Computed values

| Formula | Space group | Theory | Cell volume V [Å³] | Number of formula units Z | Volume per atom [Å³] |
|---|---|---|---|---|---|
| WTeO6 | Pn-3 | r2SCAN+U+rVV10 | 393.6 | 4 | 12.30 |